| Formula | Space group | Theory | Remark | Result |
|---|---|---|---|---|
| Na4OsN2S | P4/mmm | PBEsol | - | unit-cell volume 129.1 Å³; number of atoms in the cell 8; volume per atom 16.14 Å³ |
| CdInPTe | R3m | PET-OMat-S (machine-learned potential) | - | unit-cell volume (hexagonal axes, 12 atoms) 371.7 Å³ |
| CsGaCdCl6 | P312 | MACE-MPA-0 (machine-learned potential) | - | conventional cell volume 304.6 Å³; number of formula units Z 1 |
| CsKOsO4 | I-4 | BLYP | - | volume of the unit cell (Z = 2) 385.0 Å³ |
| RbPb2PuO6 | R3 | r2SCAN+U | - | cell volume V (hexagonal axes) 551.4 Å³; number of formula units Z 3 |
| Zr6CoIn2 | P-62m | r2SCAN | - | unit-cell volume (9 atoms) 194.0 Å³ |
| Mg2As2S4BrCl | Cm | vdW-DF-cx | - | volume of the conventional unit cell 424.0 Å³; number of formula units Z 2 |
| CsCl-type AuMg | - | PBE | - | unit cell volume 36.02 Å³; number of atoms in the cell 2 |
| ZnIr2Ga | Fm-3m | r2SCAN | - | unit cell volume (16 atoms) 217.8 Å³; volume per atom 13.61 Å³ |
| Mn13O16(PO4)2 | I2_12_12_1 | r2SCAN+U | - | unit cell volume 1669 Å³; number of atoms in the cell 156; volume per atom 10.70 Å³ |
| CuAu5Se3 | P1 | r2SCAN+rVV10 | - | cell volume V (Z = 8) 1493 Å³ |
| ZrV3Si8 | Cm | SevenNet-l3i5 (machine-learned potential) | - | cell volume V 334.3 Å³; number of atoms in the cell 24 |
| LiYbAu2P2 | P-3m1 | LDA | - | unit-cell volume 101.2 Å³; number of formula units Z 1; volume per atom 16.86 Å³ |
| Rb2KNbO8 | I-42m | r2SCAN | - | volume of the conventional unit cell (24 atoms) 385.2 Å³ |
| InB3P2Sb2 | Pm | PET-OMat-S (machine-learned potential) | - | conventional cell volume (8 atoms) 145.5 Å³ |
| Zn2AsBr | R3m | PET-OMat-S (machine-learned potential) | doubtful: it relaxed to a cell whose proportions differ from the given one's by over 8% | unit cell volume (hexagonal axes) 342.8 Å³; number of atoms in the cell 12 |